compound  symmetry  functional  result
monoclinic thulium sulfide (Tm11S15)  C2/m  DFT (r2SCAN)  conventional cell volume 1206 Å³; number of formula units Z 2
CsRbSiTe3  P-1  r²SCAN+rVV10  conventional cell volume (Z = 2) 500.9 Å³
orthorhombic TlSbSn2O6  Amm2  DFT-PBEsol  conventional cell volume (20 atoms) 276.0 Å³
cubic cadmium selenide  F-43m  optB86b-vdW  conventional cell volume 232.5 Å³; number of formula units Z 4